Simulation summary

Within r²SCAN+U, NiPd2F9 (P321) is found to have a largest local moment of 1.75 Bohr magnetons, a magnetization of 0.08 T and an energy change from FM to the most stable non-FM ordering of -21 meV per magnetic atom.